Simulation summary

Within PET-OMat-S+D3(BJ) (machine-learned potential), 19H-carborundum (under biaxial strain of -1% in the (10-10) plane) is found to have an energy relative to the unstrained cell of 3.662 meV/atom and a mean in-plane stress, positive in tension of -5.763 GPa.